Simulation summary

At the DFT (r2SCAN) level, GdLuAu2 (Fm-3m) shows a magnetic moment per formula unit of 0.00 μB.
At the DFT (r2SCAN) level, intermetallic NaPt3Cd4 (P4/mmm) shows a magnetic moment per formula unit of 0.00 μB.
At the DFT (r2SCAN) level, the potassium strontium nickel sulfide K2SrNi2S4 (C2/m) (remark: another spin order may be lower) shows a magnetic moment per formula unit of 3.68 μB.
According to DFT (r2SCAN), intermetallic ScAgSn (P-62m) has a magnetic moment per formula unit of 0.00 μB.
According to DFT (r2SCAN), As2CaCr2O10 (Fddd) (remark: another spin order may be lower) has a magnetic moment per formula unit of 4.00 μB.
According to DFT (r2SCAN), the thallium cadmium indium fluoride Tl2CdIn3F12 (R-3m) has a magnetic moment per formula unit of 0.00 μB.
According to DFT (PBE), Ba6MnBi5 (Pmmn) (remark: another spin order may be lower) has a magnetic moment per formula unit of 4.34 μB.
According to DFT (r2SCAN), the scandium gallium nitride ScGa3N4 (Cmc21) has a magnetic moment per formula unit of 0.00 μB.
According to DFT (r2SCAN), YFe3CoSb12 (R-3) (remark: the magnetic order is undecided) has a magnetic moment per formula unit of 0.00 μB.
At the r²SCAN+rVV10 level, the potassium palladium selenide KPd3Se3 (Imma) shows a magnetic moment per formula unit of 0.00 μB.
At the DFT (r2SCAN) level, the bismuth ruthenium aluminum oxide Bi2RuAlO6 (P4/mmm) (remark: another spin order may be lower) shows a magnetic moment per formula unit of 1.27 μB.
According to HISS, intermetallic NbFe4Pd (F-43m) has a magnetic moment per formula unit of 9.36 μB.
According to DFT (PBEsol), Cu3Au-type Ni3Pt has a magnetic moment per formula unit of 2.35 μB.
At the optB88-vdW level, GeMn2Ni4Si (P4/mmm) (remark: another spin order may be lower) shows a magnetic moment per formula unit of 7.14 μB.
According to DFT (r2SCAN), Ba12Cl5F19 (P-62m) has a magnetic moment per formula unit of 0.00 μB.
According to hybrid DFT (HSE06), magnesium tin nitride (MgSnN2) (I-42d) has a magnetic moment per formula unit of 0.00 μB.